First-principles data

Task: estimate the r2SCAN result for TaCrCo [Amm2, No. 38].
Answer: log moment slope with log volume 4.59 and hydrostatic bulk modulus 206 GPa

Q: What does r2SCAN give for GdFe4B [P6/mmm]?
A: The log moment slope with log volume is 0.51 and the hydrostatic bulk modulus is 146 GPa.

Q: What does r2SCAN give for HfTiCoIn [P4mm, No. 99]?
A: The log moment slope with log volume is 0.91 and the hydrostatic bulk modulus is 122 GPa.

Q: What does r2SCAN give for Zr5Zn4 [P63/mcm, No. 193]?
A: The log moment slope with log volume is 6.47 and the hydrostatic bulk modulus is 101 GPa.

Q: What does r2SCAN give for HfVRh4Zn2 [P4/mmm, No. 123]?
A: The log moment slope with log volume is 2.24.

Task: estimate the r2SCAN result for CuRu2O6 [P42/mnm, No. 136].
Answer: log moment slope with log volume 1.31 and hydrostatic bulk modulus 195 GPa

Task: estimate the r2SCAN result for Mn2AlSi [I4/mmm, No. 139].
Answer: log moment slope with log volume 1.13 and hydrostatic bulk modulus 118 GPa

Task: estimate the r2SCAN+rVV10 result for FeTa2S5 [Cmcm, No. 63].
Answer: log moment slope with log volume 0.61 and hydrostatic bulk modulus 30.2 GPa

Q: What does r2SCAN give for Hf3Mn2Ir [P4/mmm]?
A: The log moment slope with log volume is 7.08 and the hydrostatic bulk modulus is 181 GPa.

Q: What does r2SCAN give for Ta4NbCr [P4/mmm]?
A: The log moment slope with log volume is 7.01 and the hydrostatic bulk modulus is 193 GPa.

Task: estimate the r2SCAN result for CoRh2Pt5 [Fmmm, No. 69].
Answer: log moment slope with log volume 2.12 and hydrostatic bulk modulus 237 GPa

Q: What does r2SCAN give for dicobalt boride [Pnma, No. 62]?
A: The log moment slope with log volume is 2.40 and the hydrostatic bulk modulus is 246 GPa.

Task: estimate the r2SCAN+U result for Mn3O4F2 [C2/m, No. 12].
Answer: log moment slope with log volume 0.34 and hydrostatic bulk modulus 186 GPa

Task: estimate the r2SCAN result for MoIrSi [Pnma, No. 62].
Answer: log moment slope with log volume 1.82 and hydrostatic bulk modulus 273 GPa

Q: What does r2SCAN+rVV10 give for Ba4AgGa [P4/mmm, No. 123]?
A: The log moment slope with log volume is 0.27 and the hydrostatic bulk modulus is 16.4 GPa.

Q: What does r2SCAN+U give for CaNiSnO(PO4)2 [Pnma]?
A: The log moment slope with log volume is 0.01 and the hydrostatic bulk modulus is 64.1 GPa.

Q: What does r2SCAN+U give for Sr2NiTeO6 [I4/m, No. 87]?
A: The log moment slope with log volume is 0.02 and the hydrostatic bulk modulus is 144 GPa.

Q: What does r2SCAN give for Y4Mg3 [I4/mmm]?
A: The log moment slope with log volume is -0.15 and the hydrostatic bulk modulus is 41.4 GPa.

Q: What does r2SCAN give for Mg2Ti [P-3m1]?
A: The log moment slope with log volume is 10.7 and the hydrostatic bulk modulus is 56.7 GPa.

Q: What does r2SCAN give for CeCr2Al20 [Fd-3m, No. 227]?
A: The log moment slope with log volume is 3.28 and the hydrostatic bulk modulus is 93.7 GPa.

Q: What does r2SCAN give for GdCoB4 [Pbam, No. 55]?
A: The log moment slope with log volume is 0.51 and the hydrostatic bulk modulus is 194 GPa.

Q: What does r2SCAN give for Zr5PtGa2 [I4/mcm, No. 140]?
A: The log moment slope with log volume is 2.24 and the hydrostatic bulk modulus is 123 GPa.

Task: estimate the r2SCAN result for FeCo7 [Pmmm].
Answer: log moment slope with log volume 0.41 and hydrostatic bulk modulus 208 GPa

Q: What does r2SCAN give for MnFeSn4 [I4/mcm, No. 140]?
A: The log moment slope with log volume is 0.91 and the hydrostatic bulk modulus is 67.7 GPa.